trigonal K2GeF6, Sr_K defect
functional: r2SCAN with HSE06 band edges
no. of unpaired electrons for defect charge +1: 0.00
no. of unpaired electrons for defect charge 0: 1
no. of unpaired electrons for defect charge -1: 0.00

Ba2GaNbO6 [Fm-3m], interstitial O
functional: r2SCAN with HSE06 band edges
remark: further charges may be stable
no. of unpaired electrons for defect charge +1: 1
no. of unpaired electrons for defect charge 0: 0.00
no. of unpaired electrons for defect charge -2: 0.00

Mg2TiO4 [P4122], Nb on Ti's site
functional: r2SCAN with HSE06 band edges
no. of unpaired electrons for defect charge +1: 0.00
no. of unpaired electrons for defect charge 0: 1

SrV2O6 [C2/m], Va_O defect, Wyck. 4i, x/a = 0.02, y/b = 0, z/c = 0.68
functional: r2SCAN with HSE06 band edges
remark: further charges may be stable; The perfect crystal gains by a distortion that a defect or a carrier set off in another calculation, so it is probably unstable at 0 K, and these numbers are for the undistorted form
no. of unpaired electrons for defect charge +2: 0.00
no. of unpaired electrons for defect charge +1: 1

Y2WO6 [P212121], N_O defect, on the 4a site, fractional coordinates 0.18, 0.64, 0.82
functional: r2SCAN with HSE06 band edges
remark: further charges may be stable
no. of unpaired electrons for defect charge +3: 2
no. of unpaired electrons for defect charge +2: 1
no. of unpaired electrons for defect charge +1: 0.00
no. of unpaired electrons for defect charge 0: 1
no. of unpaired electrons for defect charge -1: 0.00

ZnWO4 [P2/c], Nb_W defect
functional: r2SCAN with HSE06 band edges
no. of unpaired electrons for defect charge +3: 0.00
no. of unpaired electrons for defect charge 0: 1
no. of unpaired electrons for defect charge -1: 0.00

YAuS2 [R-3m], Va_Y defect
functional: r2SCAN+rVV10 with HSE06 band edges
remark: further charges may be stable
no. of unpaired electrons for defect charge +1: 0.00
no. of unpaired electrons for defect charge -2: 1
no. of unpaired electrons for defect charge -3: 0.00

Ca2BiVO6 [Cmc21], Mo_V defect
functional: r2SCAN with HSE06 band edges
no. of unpaired electrons for defect charge +1: 0.00
no. of unpaired electrons for defect charge 0: 1